Computed values

Within DFT-PBEsol, a neutral nickel vacancy (V_Ni) in Ta2FeIr2NiZn2 (P-4m2) (32-atom cell) is found to have a density of states within about 0.4 eV of the Fermi energy of 0.553 states/eV per atom.

Within DFT-PBEsol, Ru2Ir3Co (Amm2) (+2% uniaxial strain along [100]) is found to have a volume per atom of 13.4 Å³/atom.

Within DFT-r2SCAN, AgBi2RhO6 (R3) is found to have an Ag 4d electron count per atom (filled states) of 9.8, a DOS-weighted average of E − E_VBM over occupied Ag 4d states of -2.47 eV, a Bi 6s electron count per atom (filled states) of 1.6, a DOS-weighted average of E − E_VBM over occupied Bi 6s states of -9.21 eV, a Bi 6p electron count per atom (filled states) of 1.2 and a DOS-weighted average of E − E_VBM over occupied Bi 6p states of -5.00 eV.

Pd7Cu2Au3 (Fmmm) was studied in DFT-r2SCAN, where its ε″ (interband, 3 eV) equals 10 and its ε″ (interband, 5 eV) equals 5.0.

Within r2SCAN+SOC, KLaCdCl6 (P-31c) is found to have a spin splitting of the valence band of 0.00 meV, a VB spin-splitting coefficient α of 0.00 eV Å, a conduction-electron spin splitting of 0.00 meV and a CB spin-splitting coefficient α of 0.00 eV Å.

Within r2SCAN+rVV10, a cubic KZnF3 (110)/cubic BAs (110) stack is found to have a work of separation per unit area of 1.20 J/m², a shortest nearest-neighbour distance across the interface of 1.45 Å and an interface dipole potential of -1.13 eV.

Ca5MgAg6 (Immm) was studied in DFT-r2SCAN, where its worst-axis resistivity scaling figure of merit ρ0 × λ equals 17.3 ×10⁻¹⁶ Ω m².

Within DFT-r2SCAN, NiInGe (I41/acd) is found to have a mass density of 8.20 g cm⁻³, a ΔE vs. competing phases of 33 meV atom⁻¹, a cohesive energy of 3.80 eV/atom and an electronic DOS g(EF) of 0.32 per eV per atom.